Simulation summary

Ag$_3$TaSe$_4$ (silver tantalum selenide) [P$\bar{4}$3m] was studied in r2SCAN+rVV10, where its highest phonon frequency equals 255 cm-1, its highest longitudinal phonon frequency at gamma equals 255 cm-1, its mean phonon frequency equals 132 cm-1, its Debye temperature of the mean phonon frequency equals 254 K, its widest phonon gap equals 45 cm-1 and its zero point energy equals 24.6 meV/atom.